First-principles data

[SevenNet-0 (machine-learned potential)] NaLaZr2O6 [Imm2, orthorhombic]: volume of the unit cell = 278.7 Å³, number of formula units Z = 2
[r2SCAN+U] Li2FeScSi4O12 [C2, monoclinic]: volume of the unit cell = 430.4 Å³, number of atoms in the cell = 40, volume per atom = 10.76 Å³
[PET-OMat-S (machine-learned potential)] B3PAsSb [Cm, monoclinic]: volume of the unit cell = 173.9 Å³, number of atoms in the cell = 12, volume per atom = 14.49 Å³
[PET-OMat-S (machine-learned potential)] Cd2SnS2Se [P3m1, trigonal]: volume of the unit cell (Z = 1) = 139.2 Å³, volume per atom = 23.20 Å³
[HSE12s] VPd6Au2 [C2/m, monoclinic] (remark: doubtful): volume of the unit cell = 283.0 Å³, number of formula units Z = 2, volume per atom = 15.72 Å³
[r2SCAN+SOC] Ti4CN3 [P2/m, monoclinic]: volume of the unit cell (Z = 1) = 77.29 Å³, volume per atom = 9.661 Å³
[r²SCAN] La2ScInO6 [R-3, rhombohedral]: volume of the unit cell (hexagonal axes) = 410.3 Å³, number of formula units Z = 3
[revTPSS] InGa2Al2As5 [Cm, monoclinic]: volume of the unit cell = 478.3 Å³, number of formula units Z = 2
[GGA-PBEsol] Ag2CuSn [P21/m]: volume of the unit cell (8 atoms) = 134.2 Å³
[r2SCAN+rVV10] Sb2SSe2 [P-3m1, trigonal]: volume of the unit cell (Z = 1) = 132.9 Å³
[r²SCAN] FeO [C2/m, monoclinic]: volume of the unit cell (Z = 4) = 88.88 Å³
[r²SCAN] Mg2La3Au3Sn [Amm2, orthorhombic]: volume of the unit cell = 456.1 Å³, number of atoms in the cell = 18, volume per atom = 25.34 Å³
[r2SCAN+rVV10] Fr2TlBiI6 [Fm-3m]: volume of the unit cell (40 atoms) = 1984 Å³
[r²SCAN] AgIr3O8 [P2, monoclinic]: volume of the unit cell (12 atoms) = 132.4 Å³
[GGA-PBE] SrCuPt [Imma, orthorhombic]: volume of the unit cell = 236.6 Å³, number of formula units Z = 4
[GGA-PBE] PbCaZr2O6 [P4/mmm, tetragonal]: volume of the unit cell (Z = 1) = 143.9 Å³, volume per atom = 14.39 Å³
[sX-LDA] CuAuCdSiTe4 [I-4]: volume of the unit cell = 459.2 Å³, number of formula units Z = 2
[r2SCAN+rVV10] S3O8 [P1]: volume of the unit cell = 169.2 Å³, number of formula units Z = 1, volume per atom = 15.38 Å³
[r2SCAN+U] YMnBO5 [C2/c, monoclinic]: volume of the unit cell (32 atoms) = 310.7 Å³
[r2SCAN+rVV10] NbNi3 [R-3m, rhombohedral]: volume of the unit cell (hexagonal axes, 36 atoms) = 430.6 Å³
[PET-OMat-S (machine-learned potential)] CsTlIn2ICl3 [Pm, monoclinic] (remark: doubtful: it relaxed to a cell whose proportions differ from the given one's by over 8%): volume of the unit cell = 331.9 Å³, number of atoms in the cell = 8
[rev-vdW-DF2] V2Pt3S4Se6 [P3m1, trigonal]: volume of the unit cell = 297.6 Å³, number of atoms in the cell = 15
[PBEsol+U] ordered Mg0.5Zn0.5O [R-3m, rhombohedral]: volume of the unit cell (hexagonal axes, 12 atoms) = 114.5 Å³, volume per atom = 9.538 Å³
[r²SCAN] Ge2C [I41/amd]: volume of the unit cell = 182.9 Å³, number of atoms in the cell = 12
[r²SCAN] Be3TaBO7 [R3m]: volume of the unit cell (hexagonal axes, Z = 3) = 326.5 Å³
[r²SCAN] ScTi5Pd6 [Immm, orthorhombic]: volume of the unit cell (Z = 2) = 380.9 Å³
[MACE-MPA-0 (machine-learned potential)] WPd6Zn [P4/mmm, tetragonal]: volume of the unit cell = 121.0 Å³, number of formula units Z = 1, volume per atom = 15.12 Å³
[r²SCAN] Cu3AgBr4 [P-43m, cubic]: volume of the unit cell = 194.9 Å³, number of atoms in the cell = 8, volume per atom = 24.37 Å³
[AM05] LiZn3 [Fm-3m]: volume of the unit cell (16 atoms) = 208.8 Å³
[LDA] MgTe [R3m]: volume of the unit cell (hexagonal axes) = 582.0 Å³, number of formula units Z = 9
[r²SCAN] Mg6Cu2Zn [Immm, orthorhombic]: volume of the unit cell (Z = 4) = 668.5 Å³
[r2SCAN+D3(BJ)] ZrB12 [Fm-3m, cubic]: volume of the unit cell = 399.7 Å³, number of formula units Z = 4, volume per atom = 7.686 Å³